Simulation summary

monoclinic KYCrCl6 (C2/c, No. 15) was studied in r²SCAN+U+rVV10 shifted to the HSE06 gap, where its refractive index at 589 nm (at 35° from c) equals 1.65, its refractive index at 589 nm (at 38° from a) equals 1.69 and its refractive index at 589 nm (along b) equals 1.69.
Within r²SCAN shifted to the HSE06 gap+SOC, BaLaBi2S6 (P21/c) is found to have a refractive index at 589 nm (along b) of 3.29, a refractive index at 589 nm (perpendicular to the ab plane) of 3.71 and a refractive index at 589 nm (along a) of 3.96.
Within r²SCAN shifted to the HSE06 gap, orthorhombic CsGeH3 (Pnma, No. 62) is found to have a refractive index at 589 nm (along a) of 1.90, a refractive index at 589 nm (along b) of 1.92 and a refractive index at 589 nm (along c) of 1.92.
Within r²SCAN+rVV10 shifted to the HSE06 gap, monoclinic C9H11N3O2S (Cc, No. 9) is found to have a refractive index at 589 nm (at 35° from a) of 1.92, a refractive index at 589 nm (along b) of 2.13 and a refractive index at 589 nm (at 52° from c) of 2.16.
Within r²SCAN shifted to the HSE06 gap, trigonal Mg4Nb2O9 (P-3c1, No. 165) is found to have a refractive index at 589 nm (across c) of 2.03 and a refractive index at 589 nm (along c) of 1.95.
Within r²SCAN+rVV10 shifted to the HSE06 gap, orthorhombic C2H2O4 (oxalic acid) (Pbca, No. 61) is found to have a refractive index at 589 nm (along a) of 1.64, a refractive index at 589 nm (along b) of 1.72 and a refractive index at 589 nm (along c) of 1.56.
Within r²SCAN+rVV10 shifted to the HSE06 gap, monoclinic Pb2Cu2Cl7 (C2/m, No. 12) is found to have a refractive index at 589 nm (at 11° from a) of 0.01, a refractive index at 589 nm (at 20° from c) of 1.96 and a refractive index at 589 nm (along b) of 1.97.
monoclinic Tl2CeCu2S4 (C2/m, No. 12) was studied in r²SCAN shifted to the HSE06 gap, where its refractive index at 589 nm (along b) equals 3.28, its refractive index at 589 nm (at 5° from c) equals 3.28 and its refractive index at 589 nm (nearly perpendicular to the bc plane) equals 3.68.
monoclinic LaHgO2Cl (P21/m, No. 11) was studied in r²SCAN shifted to the HSE06 gap, where its refractive index at 589 nm (nearly perpendicular to the ab plane) equals 2.00, its refractive index at 589 nm (along b) equals 2.03 and its refractive index at 589 nm (at 6° from a) equals 2.16.
Within r²SCAN+U shifted to the HSE06 gap, Na3GaCr2O6 (C2/m) is found to have a refractive index at 589 nm (perpendicular to the ab plane) of 1.82, a refractive index at 589 nm (along a) of 1.96 and a refractive index at 589 nm (along b) of 1.96.
Within r²SCAN+U shifted to the HSE06 gap, PrMoO4 (C2/c) is found to have a refractive index at 589 nm (nearly perpendicular to the bc plane) of 2.31, a refractive index at 589 nm (at 6° from b) of 2.33 and a refractive index at 589 nm (at 4° from c) of 2.42.
trigonal RbCuGa2Br8 (P-3, No. 147) was studied in r²SCAN+rVV10 shifted to the HSE06 gap, where its refractive index at 589 nm (across c) equals 1.97 and its refractive index at 589 nm (along c) equals 1.94.
Within r²SCAN+rVV10 shifted to the HSE06 gap, monoclinic FrCaPS4 (P21/m, No. 11) is found to have a refractive index at 589 nm (at 48° from c) of 2.11, a refractive index at 589 nm (along b) of 2.13 and a refractive index at 589 nm (at 28° from a) of 2.16.
monoclinic C8H20N2O2S (C2/c, No. 15) was studied in r²SCAN+rVV10 shifted to the HSE06 gap, where its refractive index at 589 nm (along b) equals 1.57, its refractive index at 589 nm (at 45° from a) equals 1.57 and its refractive index at 589 nm (at 35° from c) equals 1.58.
tetragonal AuHfF6 (I4/mmm, No. 139) was studied in r²SCAN shifted to the HSE06 gap, where its refractive index at 589 nm (across c) equals 1.66 and its refractive index at 589 nm (along c) equals 1.50.
Within r²SCAN+rVV10 shifted to the HSE06 gap, triclinic C22H15Cl2O6P (P1, No. 1) is found to have a refractive index at 589 nm (at 32° from a) of 1.73, a refractive index at 589 nm (at 12° from b) of 1.82 and a refractive index at 589 nm (nearly perpendicular to the ab plane) of 1.88.
triclinic ordered SrHf0.75Ti0.25O3 (P-1, No. 2) was studied in r²SCAN shifted to the HSE06 gap, where its refractive index at 589 nm (at 26° from a) equals 2.05, its refractive index at 589 nm (at 30° from b) equals 2.06 and its refractive index at 589 nm (at 39° from c) equals 2.06.
triclinic C15H17IO3 (P-1, No. 2) was studied in r²SCAN+rVV10 shifted to the HSE06 gap, where its refractive index at 589 nm (at 22° from b) equals 1.75, its refractive index at 589 nm (at 48° from a) equals 1.87 and its refractive index at 589 nm (at 27° from c) equals 1.91.
trigonal Ca2H3I (P-3m1, No. 164) was studied in r²SCAN shifted to the HSE06 gap, where its refractive index at 589 nm (across c) equals 2.26 and its refractive index at 589 nm (along c) equals 2.17.
LaSc(BO3)2 (R-3) was studied in r²SCAN shifted to the HSE06 gap, where its refractive index at 589 nm (across c) equals 1.84 and its refractive index at 589 nm (along c) equals 1.78.
Within r²SCAN shifted to the HSE06 gap, Cs2CmF6 (P-3m1) is found to have a refractive index at 589 nm (across c) of 1.59 and a refractive index at 589 nm (along c) of 1.56.
Within r²SCAN shifted to the HSE06 gap, triclinic K2MgMo2O8·2H2O (P-1, No. 2) is found to have a refractive index at 589 nm (at 4° from a) of 1.78, a refractive index at 589 nm (at 35° from c) of 1.79 and a refractive index at 589 nm (at 24° from b) of 1.82.
Within r²SCAN shifted to the HSE06 gap, trigonal RbBaGaF6 (P-31c, No. 163) is found to have a refractive index at 589 nm (across c) of 1.47 and a refractive index at 589 nm (along c) of 1.44.
Within r²SCAN+rVV10 shifted to the HSE06 gap, monoclinic KB5O7(OH)2·H2O (P21/c, No. 14) is found to have a refractive index at 589 nm (along b) of 1.51, a refractive index at 589 nm (at 6° from a) of 1.53 and a refractive index at 589 nm (nearly perpendicular to the ab plane) of 1.57.